First-principles data

r2SCAN meta-GGA gives Th2Ru6C5 in P4/mbm a N(E_F) including spin-orbit coupling of 0.51 per eV per atom. r²SCAN with HSE06 band edges gives Mg on Al's site in sillimanite (Al2SiO5) in Pnma (site 4a at 0 0 0) (remark: further charges may be stable) a free-to-bound emission linewidth at room temperature (electron capture in charge state 0) of 0.84 eV. r²SCAN+rVV10 gives HoYAg2Te4 (holmium yttrium silver telluride) in Cmm2, orthorhombic (remark: 4f levels left out) a hull distance of 1 meV/atom, a density of 7.00 g cm⁻³ and a SOC-corrected formation energy of -1.063 eV per atom. HSE06 + spin-orbit coupling predicts that conduction electrons in Nb-Pt-Ga compound NbPtGa in F-43m, cubic has a maximum power factor divided by relaxation time at 600 K with a Seebeck coefficient magnitude of at least 100 μV/K of 20 ×10¹⁰ W/(m K² s) and a maximum power factor divided by relaxation time at 900 K with a Seebeck coefficient magnitude of at least 100 μV/K of 45 ×10¹⁰ W/(m K² s). r2SCAN meta-GGA predicts that Au2Ga2Se3S in C2, monoclinic (calculated at 300 K) has an intragranular κ_lat along the a axis (grain size 100 nm) of 0.65 W m⁻¹ K⁻¹, a lattice contribution to the thermal conductivity along b within one grain of size 100 nm of 0.65 W m⁻¹ K⁻¹ and a lattice thermal conductivity along the c axis within a single 100 nm grain of 0.44 W m⁻¹ K⁻¹. r2SCAN meta-GGA gives the Sr-Pd-In compound SrPdIn in P-62m, hexagonal a formation enthalpy of -0.7 eV per atom. r2SCAN meta-GGA gives Hf8C3N2 in C2/m, monoclinic a stiffness coefficient c11 of 368 GPa, a stiffness coefficient c12 of 96.0 GPa, a stiffness coefficient c13 of 94.5 GPa, a stiffness coefficient c22 of 369 GPa, a stiffness coefficient c23 of 94.0 GPa and a stiffness coefficient c33 of 343 GPa. r2SCAN meta-GGA gives the (100) surface of Ag2SiS3 in Cmc21 (ending in AgS over SiS, from the bulk band edges) a CBM depth below vacuum of 4.1 eV. SevenNet-l3i5 (machine-learned potential) gives the Fe-Co-In compound Fe3CoIn4 in P4/mmm, tetragonal an elastic constant C44 of 62.98 GPa, a max. Γ phonon freq. (computed cell) of 203.4 cm-1 and a Poisson's ratio (Voigt–Reuss–Hill average) of 0.410. r²SCAN+rVV10 gives Ag(111) (Fm-3m) covered by CaF2(111) (Fm-3m) (remark: this method missed its lab check) an out-of-plane high-frequency dielectric constant of the film of 2.21. r2SCAN meta-GGA predicts that Ta3C2 (tantalum carbide) in P-3m1, trigonal has an electron occupation of the 5d subshell per tantalum atom of 3.8, a centre of gravity of the occupied Ta 5d states with respect to the Fermi energy of -3.58 eV, an electron occupation of the 2p subshell per carbon atom of 3.3 and a centre of gravity of the occupied C 2p states with respect to the Fermi energy of -5.05 eV. PET-MAD-S 1.6 (machine-learned potential) predicts that Li4SiGeS6 in Cm (+3% biaxial strain in the (001) plane) has an E_strained − E_unstrained of 8.417 meV/atom and an average in-plane normal stress (+ tensile, − compressive) of 2.152 GPa. r2SCAN meta-GGA gives Nd3NiGaS7 in P63 (remark: 4f levels left out) a hull distance of 0.0 meV/atom, a density of 4.97 g cm⁻³ and a net moment of the non-4f electrons of 0.00 μB per formula unit. r2SCAN meta-GGA gives K3Na2TiF9 (potassium sodium titanium fluoride) in P-3m1, trigonal a formation enthalpy of -3.3 eV per atom. r²SCAN with HSE06 band edges predicts that a vacant Mg site in La2MgPtO6 (lanthanum magnesium platinum oxide) in P21/c, monoclinic (remark: further charges may be stable) has a ZPL position for electron capture by a center of charge -1 of 3.20 eV, a Franck-Condon shift d_FC for capture of an electron by a center of charge -1 of 0.67 eV, a ⟨ħω⟩ (e⁻ capture, initial q = -1) of 65 meV, a lower bound on the Huang–Rhys factor S for electron capture in charge state -1 of 10.4, a classical CC-diagram barrier to nonradiative electron trapping by a defect of charge -1 of 2.38 eV and a peak photon energy emitted if electron capture by the -1 charge state is radiative of 2.53 eV. DFT (PBEsol) predicts that the Ti-Li compound Ti2Li in I4/mmm, tetragonal (fixed Ti2Ag cell) has a softest optical mode frequency at q = 0 (negative if unstable) of 229.8 cm-1. r²SCAN+rVV10 predicts that Na3Li3CdI8 (sodium lithium cadmium iodide) in R-3m, rhombohedral has a hull distance of 8 meV/atom, a cohesion energy of 2.68 eV per atom, a density of 4.32 g cm⁻³ and a SOC-corrected formation energy of -1.254 eV per atom. r²SCAN+rVV10 gives MgMoTeO6 in P21212 a B_0 of 68 GPa. r2SCAN meta-GGA gives the Zr-Co-Cu-Al compound Zr3Co2CuAl3 in P-62m, hexagonal a Neel temperature of 474 K and a T_MFA of 670 K. PET-MAD-S 1.6 (machine-learned potential) gives the Y-Cd-Ag compound Y3Cd2Ag in P4/mmm, tetragonal a softest optical mode frequency at q = 0 (negative if unstable) of 65.05 cm-1. DD-r²SCANH gives HfSi2GeO8 in Cmm2, orthorhombic (external pressure of 4.5 GPa) a calculated minimum direct energy gap of 6.062 eV. r²SCAN shifted to the HSE06 gap predicts that TeSe3O9 in Cc has a refractive index n (λ → ∞) of 1.99, a high-frequency dielectric constant ε_∞ of 3.97, a real part of the complex refractive index at 589 nm of 2.06, a long-wavelength Δn of 0.072, a birefringence Δn at 589 nm of 0.081 and a V-number of 20. r²SCAN+rVV10 gives C10H22Cl2N2O4 in P-1 an electron effective mass m* of 2.70 m_e. SOGGA gives the Hf-Ti-W-Sn compound HfTiWSn in P4mm, tetragonal a D(E) averaged from about 0.2 eV below to about 0.2 eV above E_F of 0.543 states/eV per atom and a mean Fermi velocity ⟨v_F⟩ of 3.469 10⁵ m/s.